DFT results

When ordered Zn0.5Hg0.5Te in P-4m2 is calculated with GGA-PBE, the modulus of rigidity (Hill average) is 16.27 GPa, the Young's modulus (Voigt–Reuss–Hill average) is 42.72 GPa, the maximum zone-centre vibrational frequency of the computational cell is 157.9 cm⁻¹, the Hill-averaged Poisson ratio is 0.313, the polycrystalline longitudinal sound velocity is 3.020 km/s and the polycrystalline shear wave velocity is 1.576 km/s.

When luzonite-type In0.25Ga0.75P is calculated with GGA-PBEsol, the modulus of rigidity (Hill average) is 46.02 GPa, the Young's modulus (Voigt–Reuss–Hill average) is 115.7 GPa, the maximum zone-centre vibrational frequency of the computational cell is 356.9 cm⁻¹, the ΔE_mix vs. F-43m InP and F-43m GaP is 21.06 meV atom⁻¹, the Hill-averaged Poisson ratio is 0.257 and the Vickers hardness (empirical model) is 6.948 GPa.